Calculated properties

* KBSi2O6 [P212121, orthorhombic]: PBEsol calculated E_gap 5.4 eV
* Ho2O2BrCl [Pmma, orthorhombic]: PBE D_calc 6.01 g/cm³, energy relative to competing phases 27 meV/atom
* Sr2ThC6 [P21/c]: r2SCAN+rVV10 D_calc 4.97 g/cm³, energy relative to competing phases 16 meV/atom, crystal binding energy relative to isolated atoms 6.49 eV per atom, density of states at the Fermi level 0.18 per eV per atom
* CsPbGdS4 [P21, monoclinic]: r2SCAN+rVV10 D_calc 4.96 g/cm³, energy relative to competing phases 174 meV/atom, crystal binding energy relative to isolated atoms 4.18 eV per atom
* Sc4Sn3S12 [P2/m, monoclinic]: r2SCAN D_calc 3.53 g/cm³, energy relative to competing phases 46 meV/atom, crystal binding energy relative to isolated atoms 4.57 eV per atom
* Cu8Sn [I4/mmm, tetragonal]: r2SCAN spectral width of the hyperbolic region 0.00 eV, chroma √(a*² + b*²) 15, CIE L* 85, color coordinate a* 8, b* 12, minimum ħω_p over polarizations 7.64 eV
* CO2 [I-42d]: PBE ΔE_f -0.9 eV per atom
* BaCdS2 [Pnma, orthorhombic]: HSEsol ΔE_f -1.6 eV per atom
* KInTe2 [I4/mcm, tetragonal]: PBE calculated E_gap 1.0 eV
* BaSrH2I2 [P4mm, tetragonal]: r2SCAN average volume per atom 28 Å³ per atom
* In2PAs [P-4m2, tetragonal]: MACE-MPA-0 (machine-learned potential) average volume per atom 28 Å³ per atom
* Cd3SnSe4 [P4/mmm, tetragonal]: PBE ΔE_f -0.5 eV per atom
* HfSnO4 [Cmmm, orthorhombic]: LDA (remark: doubtful: it includes the strain energy of another functional's geometry) ΔE_f -2.9 eV per atom
* orthorhombic perovskite sodium tantalate [Pnma, orthorhombic]: r2SCAN ε_inf 4.75, wavenumber of the softest optical phonon 56 cm^-1, highest Γ-point phonon frequency including LO–TO splitting 948 cm^-1, frequency ω for in-phase motion of sodium and its periodic copies 184 cm^-1
* SrGa6 [Cmmm, orthorhombic]: r2SCAN magnetic moment 0.0 μ_B/atom
* BaCaP [Pnma, orthorhombic]: LDA D_calc 3.46 g/cm³, density of states at the Fermi level 0.60 per eV per atom